r2SCAN predicts that orthorhombic LaOSe [Cmce] has an average volume per atom of 21.0 Å³ per atom.

r2SCAN gives Ti2FePtSb2 [I-42d] an average ħω_LO of 35 meV.

r2SCAN predicts that monoclinic yttrium silver neptunium oxide (Y₂AgNpO₈) [C2/m] has a distance to the convex hull of 80 meV atom⁻¹, an energy of cohesion of 5.79 eV/atom, a volumetric mass density of 6.25 g cm⁻³ and a ΔHf (incl. SOC) of -2.644 eV/atom.

r2SCAN gives monoclinic SnSc₆Si₂Se₃ [C2/m] a Si 3p orbital occupancy per atom of 3.4, an occupied Si 3p band centre relative to EF of -1.76 eV, a Se 4p orbital occupancy per atom of 4.8 and an occupied Se 4p band centre relative to EF of -4.30 eV.